Compound	Space group	Case	observed	Theory	Remark	Result
beta-barium tetraborate	-	conduction-band electrons	-	r2SCAN + SOC	-	largest ratio of power factor to scattering time at 300 K 9.9 ×10¹⁰ W/(m K² s); largest ratio of power factor to scattering time at 600 K 18 ×10¹⁰ W/(m K² s)
AlB2-type scandium diboride	-	-	formation enthalpy = -63.3 kcal/mol (298 K)	r2SCAN+D3	-	formation energy from the elements -0.94 eV per atom
α-MnMoO4-type CrVO4	C2/m	(010) surface, ending in 2 O (out of 6 O) over Cr, half a plane of V, 4 O (out of 6 O) and Cr2V2O4	-	r2SCAN+U	-	surface energy 0.93 J m-2
Sc7Hf2TaN10	P2/m	(301) surface	-	r²SCAN	-	surface energy 1.53 J m-2
K1 Nb1 O2	R3m	-	-	LDA	-	formation energy from the elements -2.51 eV per atom
Ga2 Pt4 Zn5	P2/m	-	-	r²SCAN	-	unscreened plasma frequency 5.67 eV; Fermi velocity vF (rms) 8.88 ×10⁵ m/s; product of electrical resistivity ρ and carrier mean free path λ 14.2 ×10⁻¹⁶ Ω m²; minimum plasma frequency 5.45 eV; maximum plasma frequency 5.87 eV; best-axis ρλ 12.6 ×10⁻¹⁶ Ω m²
Gd1 K3 O9 Te2	P6₃/mmc	-	-	r²SCAN	-	average volume per atom 15.2 Å^3/atom
ordered BaS₀.₈Se₀.₂	C2/m	-	-	r²SCAN	-	lowest ω_opt(Γ) (< 0 if imaginary) 59.86 cm^-1
Ga1 Rh7	Fm3̄m	-	-	r²SCAN	-	elastic shear modulus 133 GPa; modulus of elasticity in tension 342 GPa; Poisson coefficient 0.28; ρ_calc 12 g/cm3; modulus of hydrostatic compression 263 GPa; A^U 0.44
B4 Os1 Tm1	Pbam	-	-	r²SCAN	metallic, and in good metals electrons carry most of the heat	ratio of bulk to shear moduli (K/G) 1.29; vl 6.78 km s⁻¹; transverse acoustic velocity 4.19 km s⁻¹; average speed of sound 4.62 km s⁻¹; characteristic Debye temperature Θ 639 K; glass limit of κ_lat 1.8 W/mK
B3 Nb10 Si3	Fmm2	-	-	r²SCAN	-	11 component of the elastic stiffness tensor in Voigt notation 421 GPa; 12 component of the elastic stiffness tensor in Voigt notation 123 GPa; 13 component of the elastic stiffness tensor in Voigt notation 131 GPa; 22 component of the elastic stiffness tensor in Voigt notation 397 GPa; 23 component of the elastic stiffness tensor in Voigt notation 132 GPa; 33 component of the elastic stiffness tensor in Voigt notation 411 GPa
Ni1 P4 Ru3	Pm	-	-	r²SCAN	-	electron occupation of the 3d subshell per nickel atom 8.8; DOS-weighted average of E − EF over occupied Ni 3d states -2.73 eV; electron occupation of the 4d subshell per ruthenium atom 7.4; DOS-weighted average of E − EF over occupied Ru 4d states -3.23 eV; electron occupation of the 3p subshell per phosphorus atom 3.4; DOS-weighted average of E − EF over occupied P 3p states -5.11 eV
A-site-ordered perovskite TbCu₃Fe₄O₁₂	-	-	-	r2SCAN+U	without LO-TO splitting	highest optical phonon frequency at Γ 608 cm^-1
C14H8Mn2N2O10	P21/c	-	-	r2SCAN+rVV10	-	conduction-band density-of-states effective mass 7.4 m₀; CB effective density of states at 300 K 5e+20 cm⁻³; ΔE to next CB (same spin) 0.00 eV; density of states effective mass of holes 17 m₀; NV (300 K) 1.8e+21 cm⁻³; ΔE to next VB (same spin) 0.00 eV
K2 O9 Si3 Sn1	R3	-	-	r²SCAN	-	energy above the convex hull 0.0 meV/atom; atomisation energy per atom 5.66 eV per atom; ρ_calc 3.19 g/cm3; formation energy E_f calculated with spin–orbit coupling (SOC) -2.686 eV per atom
Bi1 Te2 Ti1	P6̄m2	-	-	LDA	-	lowest ω_opt(Γ) (< 0 if imaginary) 33.76 cm^-1
Bi3 O7 Sb1	P1̄	p-type transport	-	r2SCAN + SOC	-	Seebeck coefficient α for a doping density of 1e+18/cm³ at 900 K 779 uV/K; Seebeck coefficient α for a doping density of 1e+19/cm³ at 900 K 581 uV/K; Seebeck coefficient α for a doping density of 1e+20/cm³ at 900 K 382 uV/K; Seebeck coefficient α for a doping density of 1e+21/cm³ at 900 K 184 uV/K
W2O2(PO4)(P2O7)	P-1	-	-	r2SCAN+U	-	45 component of the elastic stiffness tensor in Voigt notation 0.6 GPa; 46 component of the elastic stiffness tensor in Voigt notation 2.9 GPa; 56 component of the elastic stiffness tensor in Voigt notation 2.7 GPa
amorphous Ge₂₉Se₇₁	-	-	-	r2SCAN with HSE06's shift	a learned potential made the glass	n at 1550 nm 2.397
AgPSe	Pnma	holes	-	HSE06 + SOC	-	Seebeck coefficient α for a doping density of 1e+18/cm³ at 300 K -28 uV/K; Seebeck coefficient α for a doping density of 1e+19/cm³ at 300 K 76 uV/K; Seebeck coefficient α for a doping density of 1e+20/cm³ at 300 K 70 uV/K; Seebeck coefficient α for a doping density of 1e+21/cm³ at 300 K 29 uV/K
antiperovskite tetramanganese nitride	-	-	-	r²SCAN	-	on-site magnetic moment m_N -0.08 μB
Fr1 O8 Sc1 Se2	P3̄	H interstitial	-	DD-RSH-CAM	-	charge-state transition level (+/-) referenced to the VBM 5.52 eV; charge-state transition level (+/-) under the CBM 3.63 eV
PdAl6	P4/mmm	-	-	r²SCAN	-	density of electronic states g(E) within roughly 0.2 eV on either side of the Fermi level 0.396 states/eV per atom
La2 Mg1 O6 Pt1	P2₁/c	H interstitial	-	r2SCAN with HSE06 band edges	-	charge-state transition level (+/-) referenced to the VBM 2.38 eV; charge-state transition level (+/-) under the CBM 1.52 eV